{"compound": "CdHg3Zn4Te8", "space_group": "P3m1", "method": "DFT (PBEsol)", "lowest optical phonon at the zone centre (negative if imaginary) [cm⁻¹]": 14.34}
{"compound": "Fe8Co2GaSn", "space_group": "I4/mmm", "method": "DFT (PBEsol)", "lowest optical phonon at the zone centre (negative if imaginary) [cm⁻¹]": 119.7}
{"compound": "IrTa2Ti", "space_group": "Fm-3m, #225", "method": "HSE12s", "lowest optical phonon at the zone centre (negative if imaginary) [cm⁻¹]": 152.2}
{"compound": "Cu3Ta", "space_group": "Pm-3m, #221", "system": "keeping the VCu3 lattice", "method": "HSE12", "lowest optical phonon at the zone centre (negative if imaginary) [cm⁻¹]": 105.1}